Calculated properties

GaAl7O12 (R-3), Cl-for-O substitution, at (0.0, 0.16, 0.25), Wyckoff 18f | r2SCAN with HSE06 band edges | (+/0) thermodynamic transition level above the valence band edge: 5.83 eV | (+/0) thermodynamic transition level below the conduction band edge: 1.58 eV
Sr2ZnN2 (I4/mmm), Eu on Sr's site | r2SCAN with HSE06 band edges (remark: further charges may be stable) | (+/0) thermodynamic transition level above the valence band edge: 1.04 eV | (+/0) thermodynamic transition level below the conduction band edge: 0.63 eV
Ba4La3F17 (P1), Zr-for-La substitution, Wyckoff position 1a (0.2, 0.89, 0.35) | r2SCAN with HSE06 band edges | (+/0) thermodynamic transition level above the valence band edge: 6.38 eV | (+/0) thermodynamic transition level below the conduction band edge: 1.89 eV | (2-/3-) thermodynamic transition level above the valence band edge: 7.81 eV | (2-/3-) thermodynamic transition level below the conduction band edge: 0.47 eV
AlTaO4 (Pbcn), Ta on the Al site | DFT-HSE06 (remark: further charges may be stable) | (2+/0) thermodynamic transition level above the valence band edge: 4.19 eV | (2+/0) thermodynamic transition level below the conduction band edge: 0.77 eV | (0/2-) thermodynamic transition level above the valence band edge: 4.61 eV | (0/2-) thermodynamic transition level below the conduction band edge: 0.35 eV
Mg2GaSbN4 (Pmn21), interstitial H | r2SCAN with HSE06 band edges | (+/0) thermodynamic transition level above the valence band edge: 2.61 eV | (+/0) thermodynamic transition level below the conduction band edge: 0.03 eV
PdB2O4 (I-42d), Ge on B's site, site 8d at 1.0 0.25 0.12 | DFT-HSE06 (remark: further charges may be stable) | (+/0) thermodynamic transition level above the valence band edge: 2.20 eV | (+/0) thermodynamic transition level below the conduction band edge: 0.73 eV
SbO2F (Cc), missing Sb atom | DFT-HSE06 | (0/-) thermodynamic transition level above the valence band edge: 2.51 eV | (0/-) thermodynamic transition level below the conduction band edge: 0.72 eV | (-/3-) thermodynamic transition level above the valence band edge: 3.04 eV
zinc blende SiC, B-for-Si substitution paired with a P-for-Si substitution | DFT-HSE06 (remark: at or just beyond a band edge in HSE06) | (+/0) thermodynamic transition level above the valence band edge: -0.01 eV | (+/0) thermodynamic transition level below the conduction band edge: 2.24 eV
alpha-quartz GeO2 (P3121), Al on Ge's site next to Hf on Ge's site | DFT-HSE06 | (0/-) thermodynamic transition level above the valence band edge: 1.70 eV | (0/-) thermodynamic transition level below the conduction band edge: 3.77 eV
Li2HfO3 (C2/c), Li on the Hf site | DD-RSH-CAM | (2-/3-) thermodynamic transition level above the valence band edge: 2.75 eV | (2-/3-) thermodynamic transition level below the conduction band edge: 4.92 eV
TbSF (P4/nmm), N-for-S substitution | r2SCAN with HSE06 band edges (remark: 4f levels left out) | (2+/+) thermodynamic transition level above the valence band edge: 0.68 eV | (2+/+) thermodynamic transition level below the conduction band edge: 1.49 eV | (+/-) thermodynamic transition level above the valence band edge: 0.82 eV | (+/-) thermodynamic transition level below the conduction band edge: 1.36 eV
quartz (SiO2) (P3221), C-for-O substitution paired with Li at an interstitial site | DFT-r2SCAN (remark: the host may rearrange around C_O–Li_i(+3); C_O–Li_i(+3) may not be converged; C_O–Li_i(+1) is lower with its parts further apart) | (3+/+) thermodynamic transition level above the valence band edge: 0.23 eV